Simulation summary

| Formula | Space group | System | Functional | Result |
|---|---|---|---|---|
| infinite-layer CuCaO2 | - | P = 10 GPa | DFT (PBEsol) | resistivity times mean free path, ρλ (in the basal plane) 11.62 10⁻¹⁶ Ω m²; resistivity times mean free path, ρλ (along c) 570.4 10⁻¹⁶ Ω m² |
| AlB2-type NbB2 | - | - | DFT (r2SCAN) | resistivity times mean free path, ρλ (in the basal plane) 6.032 10⁻¹⁶ Ω m²; resistivity times mean free path, ρλ (along c) 6.009 10⁻¹⁶ Ω m² |
| hexagonal close-packed Ti | - | - | RPBE | resistivity times mean free path, ρλ (in the basal plane) 13.07 10⁻¹⁶ Ω m²; resistivity times mean free path, ρλ (along c) 10.54 10⁻¹⁶ Ω m² |
| beta-Sn | I41/amd | at 2 GPa | DFT (PBEsol) | resistivity times mean free path, ρλ (in the basal plane) 7.658 10⁻¹⁶ Ω m²; resistivity times mean free path, ρλ (along c) 9.034 10⁻¹⁶ Ω m² |
| hexagonal TaB2 | - | - | DFT (r2SCAN) | resistivity times mean free path, ρλ (in the basal plane) 5.787 10⁻¹⁶ Ω m²; resistivity times mean free path, ρλ (along c) 5.657 10⁻¹⁶ Ω m² |
| rock-salt LaS | Fm-3m | +1% equibiaxial strain in (001) | DFT (PBEsol) | resistivity times mean free path, ρλ (in the basal plane) 11.28 10⁻¹⁶ Ω m²; resistivity times mean free path, ρλ (along c) 10.69 10⁻¹⁶ Ω m²; energy relative to the unstrained cell 3.585 meV/atom; mean in-plane stress, positive in tension 2.254 GPa |
| 3R-CaSi2 | - | - | DFT (PBEsol) | resistivity times mean free path, ρλ (in the basal plane) 38.29 10⁻¹⁶ Ω m²; resistivity times mean free path, ρλ (along c) 33.95 10⁻¹⁶ Ω m² |
| hexagonal Cu2La | P6/mmm | +2.4% [0001] uniaxial strain, lateral dimensions fixed | DFT (r2SCAN) | resistivity times mean free path, ρλ (in the basal plane) 10.12 10⁻¹⁶ Ω m²; resistivity times mean free path, ρλ (along c) 16.11 10⁻¹⁶ Ω m²; energy relative to the unstrained cell 2.688 meV/atom; uniaxial stress, positive in tension 1.825 GPa |
| B1 ZrC | - | +3% equibiaxial strain in (001) | DFT (PBEsol) | resistivity times mean free path, ρλ (in the basal plane) 28.38 10⁻¹⁶ Ω m²; resistivity times mean free path, ρλ (along c) 32.36 10⁻¹⁶ Ω m²; energy relative to the unstrained cell 35.87 meV/atom; mean in-plane stress, positive in tension 14.08 GPa |
| NiAs-type ScTe | - | - | DFT (PBEsol) | resistivity times mean free path, ρλ (in the basal plane) 21.93 10⁻¹⁶ Ω m²; resistivity times mean free path, ρλ (along c) 12.36 10⁻¹⁶ Ω m² |
| tetragonal PtRuHfSi2 | I-4m2 | - | DFT (r2SCAN) | resistivity times mean free path, ρλ (in the basal plane) 16.71 10⁻¹⁶ Ω m²; resistivity times mean free path, ρλ (along c) 9.686 10⁻¹⁶ Ω m²; Poisson's ratio (Hill average) 0.303; longitudinal speed of sound in a polycrystal 5.464 km/s; transverse speed of sound in a polycrystal 2.903 km/s; elastic Debye temperature 388.3 K |
| B11 AgZr | - | - | DFT (PBEsol) | resistivity times mean free path, ρλ (in the basal plane) 11.75 10⁻¹⁶ Ω m²; resistivity times mean free path, ρλ (along c) 15.45 10⁻¹⁶ Ω m² |
| trigonal Ta2B | P-3m1 | - | DFT (r2SCAN) | resistivity times mean free path, ρλ (in the basal plane) 7.958 10⁻¹⁶ Ω m²; resistivity times mean free path, ρλ (along c) 11.41 10⁻¹⁶ Ω m² |
| α-YC2 | - | P = 3 GPa | DFT (r2SCAN) | resistivity times mean free path, ρλ (in the basal plane) 12.17 10⁻¹⁶ Ω m²; resistivity times mean free path, ρλ (along c) 7.938 10⁻¹⁶ Ω m² |
| NiAs-type CuSn | P63/mmc | +2% [0001] uniaxial strain, lateral dimensions fixed | DFT (PBEsol) | resistivity times mean free path, ρλ (in the basal plane) 8.580 10⁻¹⁶ Ω m²; resistivity times mean free path, ρλ (along c) 10.27 10⁻¹⁶ Ω m²; energy relative to the unstrained cell 3.583 meV/atom; uniaxial stress, positive in tension 3.051 GPa |
| B2 InPd | - | - | rVV10 | resistivity times mean free path, ρλ (in the basal plane) 9.202 10⁻¹⁶ Ω m²; resistivity times mean free path, ρλ (along c) 9.201 10⁻¹⁶ Ω m² |